LaIrSi₃ (I4mm) / PET-OMat-S (machine-learned potential) / conventional cell volume (Z = 2): 182.8 Å³
Na₃CuCl₄ (P4̄3m) / MACE-MPA-0 (machine-learned potential) / conventional cell volume (Z = 1): 222.2 Å³
SrNiN (Pnma) / DFT (r2SCAN) / conventional cell volume (Z = 12): 625.0 Å³
EuH₄B₂O₂ (P1) / DFT (r2SCAN) / conventional cell volume (Z = 1): 82.17 Å³
Sc₆Fe₂Cu (Immm) / DFT (r2SCAN) / conventional cell volume (36 atoms): 710.6 Å³ / volume per atom: 19.74 Å³
In₂AlNAs₂ (I4̄m2) / PET-OMAD-S (machine-learned potential) / conventional cell volume (12 atoms): 260.3 Å³
NiTiAl2 (P3m1) / SevenNet-l3i5 (machine-learned potential) / conventional cell volume (4 atoms): 59.00 Å³ / volume per atom: 14.75 Å³
titanite-type CaGe₂O₅ (C2/c) / rigid-ion Morse (force field) / conventional cell volume: 378.2 Å³ / number of formula units Z: 4 / volume per atom: 11.82 Å³
wurtzite-derived MgGeN₂ / DFT-PBEsol / conventional cell volume: 188.7 Å³ / number of formula units Z: 4
Hf₄Ge₄SeS₃ (I4mm) / PET-OMat-S (machine-learned potential) / conventional cell volume: 430.0 Å³ / number of formula units Z: 2
TaWMo2 (Fm-3m) / PET-OMat-S (machine-learned potential) / conventional cell volume: 261.8 Å³ / number of formula units Z: 4
MgSnS₃ (R3̄) / HSE06+D3(BJ) / conventional cell volume (hexagonal axes): 603.1 Å³ / number of formula units Z: 6
zinc-blende PbTe / MACE-MPA-0 (machine-learned potential) / conventional cell volume (Z = 4): 393.4 Å³
Mg₂LaPO₂ (I4/mmm) / DFT-PBEsol / conventional cell volume (12 atoms): 195.5 Å³
WNb₃C₃ (R3m) / optB86b-vdW / conventional cell volume (hexagonal axes): 253.3 Å³ / number of atoms in the cell: 21 / volume per atom: 12.06 Å³
ZrSn₂S₃Se₃ (Cm) / r2SCAN+D3(BJ) / conventional cell volume (Z = 2): 445.7 Å³